DFT results

[DFT-r2SCAN] F5GeK2NaO (space group I4mm): CBM effective mass = 0.59 mₑ